Simulation summary

compound	space group	functional	result
CsAcMnTe3	P2_1/m, No. 11	r2SCAN+rVV10	electron DOS mass m_de 1.4 m_e; effective density of states at the conduction band edge at 300 K 4.2e+19 cm^-3; separation between the lowest conduction band and the next one of the same spin 0.17 eV; effective mass of a hole (m*_h) 0.93 m_e; m_h* (DOS) 2.3 m_e; valence-band effective DOS at 300 K 8.8e+19 cm^-3
Ra3TiO5	I4/mcm, No. 140	r2SCAN	electron DOS mass m_de 1.1 m_e; effective density of states at the conduction band edge at 300 K 2.9e+19 cm^-3; gap to the next-higher conduction band 0.48 eV; effective mass of a hole (m*_h) 1.2 m_e; m_h* (DOS) 7.0 m_e; valence-band effective DOS at 300 K 4.6e+20 cm^-3
Fr2TeCl4	I4/mmm, No. 139	r2SCAN+rVV10	electron DOS mass m_de 4.4 m_e; effective density of states at the conduction band edge at 300 K 2.4e+20 cm^-3; gap to the next-higher conduction band 0.44 eV; effective mass of a hole (m*_h) 10 m_e; m_h* (DOS) 10 m_e; valence-band effective DOS at 300 K 8e+20 cm^-3
C12H4F6	C2/c, No. 15	r2SCAN+rVV10	electron DOS mass m_de 11 m_e; effective density of states at the conduction band edge at 300 K 9.7e+20 cm^-3; gap to the next-higher conduction band 0.00 eV; effective mass of a hole (m*_h) 3.1 m_e; m_h* (DOS) 8.9 m_e; valence-band effective DOS at 300 K 6.7e+20 cm^-3
K3CeTb2S6	C2/m, No. 12	r2SCAN+rVV10	electron DOS mass m_de 1.1 m_e; effective density of states at the conduction band edge at 300 K 2.7e+19 cm^-3; separation between the lowest conduction band and the next one of the same spin 0.17 eV; energy of the opposite-spin conduction band minimum above the CBM 0.06 eV; m_h* (DOS) 20 m_e; valence-band effective DOS at 300 K 2.3e+21 cm^-3
SrCu4S3	Cmcm, No. 63	r2SCAN	electron DOS mass m_de 0.32 m_e; effective density of states at the conduction band edge at 300 K 4.6e+18 cm^-3; gap to the next-higher conduction band 1.28 eV; effective mass of a hole (m*_h) 0.52 m_e; m_h* (DOS) 0.86 m_e; valence-band effective DOS at 300 K 2e+19 cm^-3
Ca2H3B5O11	C2, No. 5	r2SCAN	electron DOS mass m_de 0.61 m_e; effective density of states at the conduction band edge at 300 K 1.2e+19 cm^-3; gap to the next-higher conduction band 1.16 eV; effective mass of a hole (m*_h) 3.7 m_e; m_h* (DOS) 4.7 m_e; valence-band effective DOS at 300 K 2.5e+20 cm^-3
inverse weberite MnFeF5·2H2O	-	r2SCAN+U	electron DOS mass m_de 7.6 m_e; effective density of states at the conduction band edge at 300 K 5.2e+20 cm^-3; separation between the lowest conduction band and the next one of the same spin 0.00 eV; energy of the opposite-spin conduction band minimum above the CBM 2.96 eV; effective mass of a hole (m*_h) 8.0 m_e; m_h* (DOS) 3.8 m_e
Li2CoSn3O8	R-3m	r2SCAN+U	electron DOS mass m_de 0.38 m_e; effective density of states at the conduction band edge at 300 K 5.9e+18 cm^-3; separation between the lowest conduction band and the next one of the same spin 1.26 eV; effective mass of a hole (m*_h) 16 m_e; m_h* (DOS) 13 m_e; valence-band effective DOS at 300 K 1.2e+21 cm^-3
C11H15NO	P-1, No. 2	r2SCAN+rVV10	electron DOS mass m_de 2.9 m_e; effective density of states at the conduction band edge at 300 K 1.3e+20 cm^-3; gap to the next-higher conduction band 0.05 eV; effective mass of a hole (m*_h) 9.7 m_e; m_h* (DOS) 8.9 m_e; valence-band effective DOS at 300 K 6.7e+20 cm^-3
Na3MoF7	Cm, No. 8	r2SCAN+U	electron DOS mass m_de 5.2 m_e; effective density of states at the conduction band edge at 300 K 3e+20 cm^-3; separation between the lowest conduction band and the next one of the same spin 1.09 eV; energy of the opposite-spin conduction band minimum above the CBM 0.81 eV; effective mass of a hole (m*_h) 30 m_e; m_h* (DOS) 19 m_e
BaSrZr2O6	Cmmm, No. 65	r2SCAN	electron DOS mass m_de 0.78 m_e; effective density of states at the conduction band edge at 300 K 1.7e+19 cm^-3; gap to the next-higher conduction band 0.01 eV; effective mass of a hole (m*_h) 2.0 m_e; m_h* (DOS) 3.1 m_e; valence-band effective DOS at 300 K 1.4e+20 cm^-3
Na4Ag2AsP	Amm2, No. 38	r2SCAN	electron DOS mass m_de 0.53 m_e; effective density of states at the conduction band edge at 300 K 9.7e+18 cm^-3; gap to the next-higher conduction band 0.13 eV; effective mass of a hole (m*_h) 0.65 m_e; m_h* (DOS) 0.98 m_e; valence-band effective DOS at 300 K 2.4e+19 cm^-3
KAgBe2F6	C2/c	r2SCAN	electron DOS mass m_de 0.86 m_e; effective density of states at the conduction band edge at 300 K 2e+19 cm^-3; gap to the next-higher conduction band 2.52 eV; effective mass of a hole (m*_h) 8.9 m_e; m_h* (DOS) 17 m_e; valence-band effective DOS at 300 K 1.7e+21 cm^-3
Rb4CdBr6	R-3c, No. 167	r2SCAN+rVV10	electron DOS mass m_de 0.45 m_e; effective density of states at the conduction band edge at 300 K 7.5e+18 cm^-3; gap to the next-higher conduction band 0.66 eV; effective mass of a hole (m*_h) 7.3 m_e; m_h* (DOS) 13 m_e; valence-band effective DOS at 300 K 1.2e+21 cm^-3
CsP2IO8	C2/m, No. 12	r2SCAN	electron DOS mass m_de 4.6 m_e; effective density of states at the conduction band edge at 300 K 2.5e+20 cm^-3; gap to the next-higher conduction band 0.39 eV; effective mass of a hole (m*_h) 2.7 m_e; m_h* (DOS) 4.8 m_e; valence-band effective DOS at 300 K 2.6e+20 cm^-3
Cs2AgErCl6	Fm-3m, No. 225	r2SCAN+rVV10	electron DOS mass m_de 0.38 m_e; effective density of states at the conduction band edge at 300 K 5.8e+18 cm^-3; gap to the next-higher conduction band 0.33 eV; effective mass of a hole (m*_h) 1.1 m_e; m_h* (DOS) 8.9 m_e; valence-band effective DOS at 300 K 6.7e+20 cm^-3
Nb3SeI3Cl4	P3m1, No. 156	r2SCAN+rVV10	electron DOS mass m_de 7.3 m_e; effective density of states at the conduction band edge at 300 K 5e+20 cm^-3; gap to the next-higher conduction band 0.68 eV; effective mass of a hole (m*_h) 8.3 m_e; m_h* (DOS) 17 m_e; valence-band effective DOS at 300 K 1.8e+21 cm^-3
C10H9ClN4OS	P-1, No. 2	r2SCAN+rVV10	electron DOS mass m_de 12 m_e; effective density of states at the conduction band edge at 300 K 1.1e+21 cm^-3; gap to the next-higher conduction band 0.00 eV; effective mass of a hole (m*_h) 15 m_e; m_h* (DOS) 9.8 m_e; valence-band effective DOS at 300 K 7.7e+20 cm^-3
Li2NpSbTe4	P2/m	r2SCAN+rVV10	electron DOS mass m_de 0.48 m_e; effective density of states at the conduction band edge at 300 K 8.5e+18 cm^-3; separation between the lowest conduction band and the next one of the same spin 0.00 eV; effective mass of a hole (m*_h) 0.52 m_e; m_h* (DOS) 1.4 m_e; valence-band effective DOS at 300 K 4e+19 cm^-3
RbRh(PO4)2	C2/m, No. 12	r2SCAN	electron DOS mass m_de 7.2 m_e; effective density of states at the conduction band edge at 300 K 4.9e+20 cm^-3; separation between the lowest conduction band and the next one of the same spin 0.19 eV; effective mass of a hole (m*_h) 10 m_e; m_h* (DOS) 16 m_e; valence-band effective DOS at 300 K 1.6e+21 cm^-3
NaRaTiNbO6	F-43m	r2SCAN	electron DOS mass m_de 2.7 m_e; effective density of states at the conduction band edge at 300 K 1.1e+20 cm^-3; gap to the next-higher conduction band 0.00 eV; effective mass of a hole (m*_h) 2.2 m_e; m_h* (DOS) 9.6 m_e; valence-band effective DOS at 300 K 7.5e+20 cm^-3
C9H8MgN2O6	Cc	r2SCAN+rVV10	electron DOS mass m_de 15 m_e; effective density of states at the conduction band edge at 300 K 1.4e+21 cm^-3; gap to the next-higher conduction band 0.00 eV; effective mass of a hole (m*_h) 6.6 m_e; m_h* (DOS) 6.9 m_e; valence-band effective DOS at 300 K 4.5e+20 cm^-3
Rb2CeSnS4	P2/m, No. 10	r2SCAN+rVV10	electron DOS mass m_de 25 m_e; effective density of states at the conduction band edge at 300 K 3.1e+21 cm^-3; gap to the next-higher conduction band 0.00 eV; effective mass of a hole (m*_h) 1.2 m_e; m_h* (DOS) 2.1 m_e; valence-band effective DOS at 300 K 7.8e+19 cm^-3